{"formula": "Cs2 S3 Te1 Y2", "sg": "P3m1", "xc": "MACE-MPA-0 (machine-learned potential)", "volume of the unit cell [Å³]": 254.2, "number of formula units Z": 1, "volume per atom [Å³]": 31.78}
{"formula": "Ca3 H2 I4", "sg": "I4/mmm", "xc": "r²SCAN+rVV10", "unit-cell volume [Å³]": 686.6, "number of atoms in the cell": 18}
{"formula": "Ba4Cd2Sb3P", "sg": "Cm", "xc": "PBEsol", "cell volume [Å³]": 696.9, "number of atoms in the cell": 20}
{"formula": "rock-salt ZrN", "xc": "r2SCAN", "unit-cell volume (8 atoms) [Å³]": 96.16, "volume per atom [Å³]": 12.02}
{"formula": "Al1 As1 S1 Zn1", "sg": "R3m", "xc": "PBEsol", "volume of the conventional unit cell (hexagonal axes) [Å³]": 252.8, "number of atoms in the cell": 12}
{"formula": "rock-salt GaN", "sg": "Fm-3m", "xc": "PET-OMat-S (machine-learned potential)", "volume of the conventional unit cell [Å³]": 78.15, "number of atoms in the cell": 8}
{"formula": "AcMg2In", "sg": "Fm-3m", "xc": "PBEsol", "conventional cell volume [Å³]": 426.4, "number of formula units Z": 4}
{"formula": "AgZn2AlSe4", "sg": "Fmm2", "xc": "PBEsol", "conventional cell volume (32 atoms) [Å³]": 743.9}
{"formula": "Ca2 Ge4 Mn1 Pd3", "sg": "P-4m2", "xc": "r2SCAN", "conventional cell volume [Å³]": 188.5, "number of formula units Z": 1, "volume per atom [Å³]": 18.85}
{"formula": "Br6 K1 Mg1 Tb1", "sg": "P-31c", "xc": "r²SCAN+rVV10", "volume of the unit cell (18 atoms) [Å³]": 599.6}
{"formula": "Br1 F3", "sg": "Cmc2_1", "xc": "r2SCAN", "volume of the conventional unit cell (16 atoms) [Å³]": 256.3}
{"formula": "Pt2 Sc1 Y1", "sg": "P4/mmm", "xc": "HSE06", "unit cell volume [Å³]": 77.69, "number of atoms in the cell": 4, "volume per atom [Å³]": 19.42}